DFT results

Crystal	Symmetry	Theory	Result
Ba3AgPdO6	R-3c, #167	r²SCAN	partial DOS of Ag 4d states at EF per eV and Ag atom 1.08; partial DOS of Ba 5d states at EF per eV and Ba atom 0.042; partial DOS of Pd 4d states at EF per eV and Pd atom 0.28; partial DOS of O 2p states at EF per eV and O atom 0.41
La8As4PSe3	R-3m, #166	r²SCAN+rVV10	partial DOS of La 5d states at EF per eV and La atom 0.52; partial DOS of La 4f states at EF per eV and La atom 0.084; partial DOS of As 4s states at EF per eV and As atom 0.001; partial DOS of As 4p states at EF per eV and As atom 0.072; partial DOS of P 3p states at EF per eV and P atom 0.076; partial DOS of Se 4p states at EF per eV and Se atom 0.052
PdPtBi4	P4/mmm, #123	r²SCAN+rVV10	partial DOS of Pd 4d states at EF per eV and Pd atom 0.19; partial DOS of Pt 5d states at EF per eV and Pt atom 0.21; partial DOS of Bi 6s states at EF per eV and Bi atom 0.048; partial DOS of Bi 6p states at EF per eV and Bi atom 0.31
RhPt8Al2	C2/m, #12	r²SCAN	partial DOS of Rh 4d states at EF per eV and Rh atom 1.65; partial DOS of Pt 5d states at EF per eV and Pt atom 0.84; partial DOS of Al 3p states at EF per eV and Al atom 0.15
Ca6Pt2O	P21/c, #14	r²SCAN	partial DOS of Ca 3d states at EF per eV and Ca atom 0.26; partial DOS of Pt 5d states at EF per eV and Pt atom 0.063; partial DOS of O 2p states at EF per eV and O atom 0.045
Sr3Mg2Ga4	C2/m, #12	r²SCAN	partial DOS of Sr 4d states at EF per eV and Sr atom 0.49; partial DOS of Ga 4s states at EF per eV and Ga atom 0.025; partial DOS of Ga 4p states at EF per eV and Ga atom 0.59
CaYSi2	Cmcm	r²SCAN	partial DOS of Ca 3d states at EF per eV and Ca atom 0.22; partial DOS of Y 4d states at EF per eV and Y atom 0.33; partial DOS of Si 3p states at EF per eV and Si atom 0.086
TbAgSn	P63mc, #186	r²SCAN	partial DOS of Tb 5d states at EF per eV and Tb atom 0.24; partial DOS of Ag 4d states at EF per eV and Ag atom 0.025; partial DOS of Sn 5s states at EF per eV and Sn atom 0.003; partial DOS of Sn 5p states at EF per eV and Sn atom 0.074
CoBe3	I4/mmm	r²SCAN	partial DOS of Co 3d states at EF per eV and Co atom 0.13
ZnIn2	Fm-3m, #225	r²SCAN	partial DOS of Zn 3d states at EF per eV and Zn atom 0.011; partial DOS of In 5s states at EF per eV and In atom 0.10; partial DOS of In 5p states at EF per eV and In atom 0.35
CaPdGe	Pnma	r²SCAN	partial DOS of Ca 3d states at EF per eV and Ca atom 0.33; partial DOS of Pd 4d states at EF per eV and Pd atom 0.27; partial DOS of Ge 4s states at EF per eV and Ge atom 0.040; partial DOS of Ge 4p states at EF per eV and Ge atom 0.70
TaP3	Imm2, #44	r²SCAN	partial DOS of Ta 5d states at EF per eV and Ta atom 0.20; partial DOS of P 3p states at EF per eV and P atom 0.041
V13Fe3	Amm2, #38	r²SCAN	partial DOS of V 3d states at EF per eV and V atom 0.89; partial DOS of Fe 3d states at EF per eV and Fe atom 0.44
ZrFe4Si2	Pnnm, #58	r²SCAN	partial DOS of Zr 4d states at EF per eV and Zr atom 0.66; partial DOS of Fe 3d states at EF per eV and Fe atom 0.58; partial DOS of Si 3p states at EF per eV and Si atom 0.23
Sr2Ag3In4Al	P-4m2, #115	r²SCAN	partial DOS of Sr 4d states at EF per eV and Sr atom 0.47; partial DOS of Ag 4d states at EF per eV and Ag atom 0.063; partial DOS of In 5s states at EF per eV and In atom 0.047; partial DOS of In 5p states at EF per eV and In atom 0.55; partial DOS of Al 3p states at EF per eV and Al atom 0.31
LaNiSi2	Cmmm, #65	r²SCAN	partial DOS of La 5d states at EF per eV and La atom 0.54; partial DOS of La 4f states at EF per eV and La atom 0.072; partial DOS of Ni 3d states at EF per eV and Ni atom 0.64; partial DOS of Si 3p states at EF per eV and Si atom 0.23
MnRh4Zn5	C2/m	r²SCAN	partial DOS of Mn 3d states at EF per eV and Mn atom 0.25; partial DOS of Rh 4d states at EF per eV and Rh atom 0.27; partial DOS of Zn 3d states at EF per eV and Zn atom 0.008
Hf3CuC	Cmcm	r²SCAN	partial DOS of Hf 5d states at EF per eV and Hf atom 0.51; partial DOS of Cu 3d states at EF per eV and Cu atom 0.090; partial DOS of C 2p states at EF per eV and C atom 0.058
Au3In2Sn2	C2/m, #12	r²SCAN	partial DOS of Au 5d states at EF per eV and Au atom 0.087; partial DOS of In 5s states at EF per eV and In atom 0.14; partial DOS of In 5p states at EF per eV and In atom 0.32; partial DOS of Sn 5s states at EF per eV and Sn atom 0.073; partial DOS of Sn 5p states at EF per eV and Sn atom 0.53
Pd2Cu3Ag2	C2/m	r²SCAN	partial DOS of Pd 4d states at EF per eV and Pd atom 0.23; partial DOS of Cu 3d states at EF per eV and Cu atom 0.10; partial DOS of Ag 4d states at EF per eV and Ag atom 0.048
Nd2MgGe2	P4/mbm, #127	r²SCAN	partial DOS of Nd 5d states at EF per eV and Nd atom 0.57; partial DOS of Ge 4s states at EF per eV and Ge atom 0.002; partial DOS of Ge 4p states at EF per eV and Ge atom 0.15
Hf5FeZn4	P4/mmm, #123	r²SCAN	partial DOS of Hf 5d states at EF per eV and Hf atom 0.52; partial DOS of Fe 3d states at EF per eV and Fe atom 0.39; partial DOS of Zn 3d states at EF per eV and Zn atom 0.009
ThCr2Ge2	I4/mmm, #139	r²SCAN	partial DOS of Th 6d states at EF per eV and Th atom 0.22; partial DOS of Th 5f states at EF per eV and Th atom 0.25; partial DOS of Cr 3d states at EF per eV and Cr atom 0.36; partial DOS of Ge 4s states at EF per eV and Ge atom 0.020; partial DOS of Ge 4p states at EF per eV and Ge atom 0.14
Sc2Pd3In2	R-3m, #166	r²SCAN	partial DOS of Sc 3d states at EF per eV and Sc atom 0.49; partial DOS of Pd 4d states at EF per eV and Pd atom 0.15; partial DOS of In 5s states at EF per eV and In atom 0.052; partial DOS of In 5p states at EF per eV and In atom 0.20